Computed values

KYTeSe (No. 160) / r2SCAN+rVV10 / volume of the unit cell (hexagonal axes) 379.3 Å³ / number of atoms in the cell 12
MgIn8Sn2 (No. 123) / r2SCAN / volume of the unit cell 297.7 Å³ / number of formula units Z 1 / volume per atom 27.06 Å³
LiBaSF (No. 129) / PBEsol / volume of the unit cell (8 atoms) 154.0 Å³ / volume per atom 19.25 Å³
Hf3ZrGe4Sb4 (No. 107) / r2SCAN+SOC / volume of the unit cell 499.7 Å³ / number of formula units Z 2
MgV2CN2 (No. 194) / PBEsol / volume of the unit cell 108.1 Å³ / number of formula units Z 2 / volume per atom 9.010 Å³
LuCuGe (No. 186) / r2SCAN / volume of the unit cell 105.8 Å³ / number of atoms in the cell 6 / volume per atom 17.64 Å³
Ge4Sn2SeTe5 (No. 8) / PBEsol / volume of the unit cell (24 atoms) 649.2 Å³
SnSi9 (R3m) / GFN1-xTB (tight binding) / volume of the unit cell (hexagonal axes) 684.6 Å³ / number of atoms in the cell 30
AgZnSeH (No. 166) / r2SCAN / volume of the unit cell (hexagonal axes, Z = 6) 404.3 Å³
TlHfS2 (No. 194) / r2SCAN / volume of the unit cell 200.0 Å³ / number of atoms in the cell 8
AlB5P6 (Amm2) / GFN1-xTB (tight binding) / volume of the unit cell (Z = 2) 422.2 Å³
C10H8N4O6V (No. 4) / r2SCAN+rVV10 / volume of the unit cell 596.8 Å³ / number of atoms in the cell 58
Hf3Zr3CrBi2 (No. 189) / r2SCAN / volume of the unit cell 201.7 Å³ / number of atoms in the cell 9
ZrTiSiGe (No. 6) / MACE-MPA-0 (machine-learned potential) / volume of the unit cell 135.2 Å³ / number of formula units Z 2
TaNbVGe2 (No. 26) / PET-OMAD-S (machine-learned potential) / volume of the unit cell (10 atoms) 154.7 Å³ / volume per atom 15.47 Å³
Ir4SbAs3S4 (R3) / PBEsol / volume of the unit cell (hexagonal axes, Z = 3) 597.8 Å³